Calculated properties

| Formula | Symmetry | System | Theory | H adsorption energy (r2SCAN) [eV] | r2SCAN E_ad(CH3) [eV] | Atomic hydrogen adsorption energy minus CH3 adsorption energy from the r²SCAN meta-GGA [eV] |
|---|---|---|---|---|---|---|
| Rh2PbGe | Pmmn | (001) facet | r2SCAN | -0.21 | 1.08 | -1.30 |